Crystal, Space group, Method, Remark, Result
Mg2SnS2Te, No. 156, SevenNet-0 (machine-learned potential), -, volume of the conventional unit cell (Z = 1) 137.3 Å³; volume per atom 22.88 Å³
Mg2Zn3O5, R-3m, rigid-ion Morse (force field), -, volume of the conventional unit cell (hexagonal axes) 277.1 Å³; number of formula units Z 3
tetragonal CsO2, -, HSE06, -, volume of the conventional unit cell 149.9 Å³; number of formula units Z 2
Li2Ga2S2TeSe, No. 1, HSE06, -, volume of the conventional unit cell 184.8 Å³; number of formula units Z 1
Mg2TiAl, No. 22, LDA, doubtful: it relaxed to a cell whose proportions differ from the given one's by over 8%, volume of the conventional unit cell (Z = 4) 288.9 Å³
Ca3PbCu4As4F4, I4mm, PET-MAD-S 1.6 (machine-learned potential), -, volume of the conventional unit cell (Z = 2) 545.7 Å³
Hf4P, Pm-3m, r2SCAN, -, volume of the conventional unit cell (Z = 1) 112.5 Å³
Sn4AsSbBr2, P2/m, PBEsol, -, volume of the conventional unit cell 232.1 Å³; number of atoms in the cell 8